Calculated properties

According to r2SCAN, the lanthanum 3d core state in orthorhombic La2TiO5 (reference: fcc lanthanum, in space group 225) has an initial state part of the shift of -3.75 eV. According to r2SCAN, the O 1s core level of Lu2Ru2O7 in Fd-3m (reference: IrO2, in space group 136) has an initial state part of the shift of -1.30 eV. According to r2SCAN, the oxygen 1s core state in CuNbO3F in P-1 (reference: IrO2, in space group 136) has an initial state part of the shift of -2.65 eV. At the r2SCAN level, the oxygen 1s core state in CaV2O5 in Pmmn (reference: IrO2, in space group 136) shows an initial state part of the shift of -0.95 eV and a screening part of the shift of 1.20 eV. At the r2SCAN level, the lanthanum 3d core state in La2Ni2In in P4/mbm (reference: fcc lanthanum, in space group 225) shows an initial state part of the shift of -0.74 eV.